Computed values

Within DFT-r2SCAN, C49 hafnium digermanide (-4.5% biaxial strain parallel to (010)) is found to have a lowest optical-branch frequency at the BZ center (negative for an imaginary mode) of 80.42 cm-1.
trigonal La3Ga4Si6 in P-3m1 was studied in DFT-r2SCAN, where its 5d-projected electron count per La site in the occupied bands equals 2.2, its occupied La 5d band centre relative to EF equals -2.61 eV, its 4f-projected electron count per La site in the occupied bands equals 0.2, its occupied La 4f band centre relative to EF equals -1.69 eV, its 4s-projected electron count per Ga site in the occupied bands equals 1.0 and its occupied Ga 4s band centre relative to EF equals -7.14 eV.
Ag2MgSnSTe3 in Cc was studied in DFT-PBEsol, where its lowest optical-branch frequency at the BZ center (negative for an imaginary mode) equals 22.16 cm-1.
Within DFT-r2SCAN, Fe2Ni2Al in R-3m is found to have a lowest optical-branch frequency at the BZ center (negative for an imaginary mode) of 181.9 cm-1.
Within DFT-HSE06, cubic MgTiPtCu in F-43m is found to have a cell volume per atom of 15.1 Å^3/atom.
Within DFT-r2SCAN, orthorhombic NbCrGe in Pnma is found to have a 4d-projected electron count per Nb site in the occupied bands of 4.3, an occupied Nb 4d band centre relative to EF of -2.49 eV, a 3d-projected electron count per Cr site in the occupied bands of 5.0, an occupied Cr 3d band centre relative to EF of -2.26 eV, a 4s-projected electron count per Ge site in the occupied bands of 1.3 and an occupied Ge 4s band centre relative to EF of -9.83 eV.
Within DFT-r2SCAN, orthorhombic RbUIrO6 in Imma is found to have a shortest Ir–O bond length of 1.85 Å, a shortest U–O bond length of 2.05 Å and a shortest Rb–O bond length of 3.28 Å.
Within DFT-HSE06, SrHgSn in P63mc (+2% uniaxial strain along [0001]) is found to have a lowest optical-branch frequency at the BZ center (negative for an imaginary mode) of 43.68 cm-1.
Within DFT-PBEsol, hexagonal Y3CoGaS7 in P63 is found to have a total magnetic moment per atom of 0.08 μ_B/atom.
The Mg_{Al} defect in tetragonal In2AlSb3 in I-4m2 was studied in DD-RSH-CAM, where its acceptor ionization energy (0/-) equals 0.02 eV and its (0/-) level's depth below the conduction band minimum equals 1.00 eV.
orthorhombic SnTaS3 in Pnma was studied in r2SCAN+rVV10, where its ħω_p (intraband, unscreened) equals 2.27 eV, its lowest of the three principal unscreened plasma energies equals 0.92 eV, its lowest plasmon energy equals 0.92 eV, its width of the transparent region above the plasmon frequency equals 0.00 eV, its opaque-surface solar absorptance α_sol equals 62 % and its daylight transmission at 10 nm thickness equals 44 %.
trigonal Hg5ZnS2Te4 in P3m1 (uniaxial strain ε = +2% along [1-100]) was studied in DFT-r2SCAN, where its cell volume per atom equals 31.3 Å^3/atom.
Within r2SCAN+rVV10, tetragonal CsEuBrCl2 in P4/mbm is found to have an electron density-of-states effective mass of 0.75 m₀, a conduction band effective density of states Nc at 300 K of 1.6e+19 per cm³, an E(next same-spin CB) − E(lowest CB) of 0.00 eV, an E_CBM(opposite spin) − E_CBM of 0.19 eV, a valence-band hole effective mass of 16 m₀ and a valence-band density-of-states effective mass of 13 m₀.
ZnBe3P2N6 in P1 was studied in DFT-r2SCAN, where its compression modulus equals 216 GPa.
Rb2Ce2MgS6 in C2/m was studied in r2SCAN+rVV10, where its ΔE(VB1–VB2) equals 0.00 eV.
monoclinic Hf2NiGeSi in C2/m was studied in DFT-r2SCAN, where its formation enthalpy equals -0.83 eV atom⁻¹.